DFT results

RhCo [Pm] / DFT-PBEsol / minimum distance from Rh to any other atom 2.508 angstrom